1. Rb₂CdSnBr₆ in R3̄: r2SCAN+rVV10 Rb 4p orbital occupancy per atom 6.0, VBM-referenced center of mass of the occupied Rb 4p partial DOS -10.41 eV, Cd 4d orbital occupancy per atom 10, VBM-referenced center of mass of the occupied Cd 4d partial DOS -8.22 eV, Sn 5s orbital occupancy per atom 1.9, VBM-referenced center of mass of the occupied Sn 5s partial DOS -5.08 eV
2. Na₂PoO₂(OH)₄ in C2/c: r2SCAN+rVV10 electron effective mass m* 0.68 m_e
3. Cs₂LiSbCl₆ in Fm3̄m: the RPA on formation and cohesion (on r2SCAN's orbitals) random-phase-approximation (RPA) formation energy -1.77 eV atom⁻¹
4. MgTe₂O₅ in Pbcn, N_O defect, site 4c at 0 0.44 0.25: DFT-HSE06 (remark: further charges may be stable) acceptor ionization energy (0/-1) 0.36 eV, (0/-1) thermodynamic transition level below the conduction band edge 3.01 eV